B<sub>3</sub>N<sub>2</sub>P (I-4m2, no. 119), at 10 GPa / rSCAN / calculated bandgap 1.53 eV
C<sub>12</sub>H<sub>10</sub>Br<sub>2</sub>FeN<sub>2</sub>O<sub>6</sub> (P2<sub>1</sub>/c, no. 14) / HSE06 / calculated bandgap 2.25 eV